Crystal  Space group  Theory  Result
LaOBr  P4/nmm  vdW-DF2  cell volume 142.4 Å³; number of formula units Z 2
rhombohedral AlSbO3  R-3  optB86b-vdW  conventional cell volume (hexagonal axes) 424.2 Å³; number of formula units Z 6
LuGaO3  Imma  MACE-MPA-0 (machine-learned potential)  unit cell volume 222.6 Å³; number of formula units Z 4
triclinic Al2Pd13  P-1  r²SCAN  unit-cell volume 220.5 Å³; number of formula units Z 1; volume per atom 14.70 Å³
cubic Na2KSb  Fm-3m  HSE12  unit cell volume (16 atoms) 459.6 Å³
tetragonal CuTa2  I4/mcm  r2SCAN+rVV10  cell volume (Z = 4) 188.5 Å³
YFeGa  C2/m  r²SCAN  unit-cell volume 233.2 Å³; number of atoms in the cell 12
tetragonal VAgYO4  P4/nmm  PBE+U  volume of the conventional unit cell (14 atoms) 201.0 Å³
hexagonal AlCoSm3S7  P63  GGA-PBE  unit cell volume (24 atoms) 505.4 Å³
TlGaNH  P3m1  HSE06+D3  unit cell volume (4 atoms) 60.24 Å³
tetragonal CrTa8  I4/mmm  HSE  unit-cell volume (18 atoms) 313.2 Å³
tetragonal GaZnBa2AsO3  P4/nmm  HSE06+D3  unit-cell volume (16 atoms) 266.7 Å³
LaAuCu4  F-43m  GGA-PBEsol  unit cell volume 369.0 Å³; number of atoms in the cell 24; volume per atom 15.38 Å³
cubic Co3Cr4LiO12  Im-3  PBE+U  cell volume V (Z = 2) 396.0 Å³
Hf2O  P-3m1  MACE-MPA-0 (machine-learned potential)  unit cell volume 46.59 Å³; number of atoms in the cell 3
Si3As4  C2/m  r²SCAN  volume of the conventional unit cell (28 atoms) 733.0 Å³
rhombohedral Pt3PdSe8  R-3  GGA-PBEsol  volume of the conventional unit cell (hexagonal axes, Z = 3) 692.6 Å³
cubic Cr4WNb  F-43m  r²SCAN  volume of the unit cell (Z = 4) 319.9 Å³; volume per atom 13.33 Å³
β-indium(II) selenide  P63/mmc  r2SCAN+D4  volume of the unit cell 239.6 Å³; number of atoms in the cell 8
CdMg3S4  I-42m  r²SCAN  unit-cell volume 371.8 Å³; number of formula units Z 2; volume per atom 23.24 Å³
tetragonal Al2ZnPtY  I4mm  PET-MAD-S 1.6 (machine-learned potential)  unit-cell volume (10 atoms) 183.9 Å³
InGaN2  P3m1  r²SCAN  conventional cell volume 54.02 Å³; number of formula units Z 1
orthorhombic Ca2C3  Pnnm  GGA-PBEsol  unit cell volume (Z = 2) 166.2 Å³; volume per atom 16.62 Å³
orthorhombic Ta6CP5  Amm2  optPBE-vdW  conventional cell volume (Z = 2) 413.2 Å³